Calculated properties

According to r2SCAN, tetragonal As1 Mn2 P1 Sr1 in I4mm, no. 107 (absolute temperature 300 K) has a median vg of heat-carrying phonons along the κ_max direction of 1.6 km s⁻¹ and a median relaxation time of heat-carrying phonons along the highest-κ direction of 6.1 ps. At the r2SCAN level, hexagonal ordered Ba0.5Sr0.5Pd2Sn in P-6m2, no. 187 shows a σ_abs/V for a small spherical nanoparticle in water at λ = 400–700 nm of 35 μm²/μm³ and a σ_abs/V for a small spherical nanoparticle in water at λ = 700–1350 nm of 4.4 μm²/μm³. At the r2SCAN+rVV10 level, triclinic C16H12O in P-1, no. 2 shows a ΔE_hull of 192 meV/atom, an atomization energy per atom of 5.35 eV per atom and a ρ of 1.38 g cm⁻³. At the r2SCAN level, orthorhombic Ba1 Ir1 Zn2 in Cmcm, no. 63 shows an unscreened free-carrier plasma energy ħω_p of 4.00 eV, a smallest principal Drude plasma energy ħω_p of 2.78 eV, an energy of the lowest plasmon mode of 10.32 eV, a LSPR quality factor −ε′/ε″ (λ = 633 nm) of 0.29, an αs (opaque sample) of 44 % and a daylight transmission at 10 nm thickness of 32 %. At the PET-OMAD-S (machine-learned potential) level, orthorhombic Al2 In1 Mg3 Y6 in Immm, no. 71 (+3% [010]/[001] shear strain) shows a lowest zone-center optical phonon frequency (negative if imaginary) of 44.39 cm-1. According to r2SCAN with spin–orbit coupling, Mg3B7O13F boracite has a hole-band spin splitting of 0.00 meV and a magnitude of the conduction-band spin splitting of 0.00 meV. According to r2SCAN, the F_O–H_i center in sinoite (Si2N2O) (remark: the host may rearrange around F_O–H_i(0)) has a transition level (+2/0) above Ev of 1.23 eV and a transition level (0/−2) above Ev of 4.50 eV. At the r2SCAN+rVV10 level, non-crystalline Hf0.72Si0.28O0.8N0.8 (remark: a learned potential made the glass; this method failed its lab check; its conductivities tend to be low) shows an AF thermal conductivity at 100 K of 0.345 W m-1 K-1, an AF thermal conductivity at 150 K of 0.471 W m-1 K-1, an AF thermal conductivity at 200 K of 0.572 W m-1 K-1, an AF thermal conductivity at 250 K of 0.650 W m-1 K-1, an AF thermal conductivity at 400 K of 0.786 W m-1 K-1 and an AF thermal conductivity at 500 K of 0.832 W m-1 K-1.